Simulation summary

Q: What does DFT-r2SCAN give for CePbLi₂Br₈ (space group P1̄, No. 2)?
A: The r2SCAN gap without SOC is 0.82 eV.